DFT results

Within r2SCAN+U, fingerite (Cu11V6O26) (remark: with a line 83% as strong at 700 cm⁻¹) is found to have a frequency of the most intense IR-active mode of 670 cm⁻¹.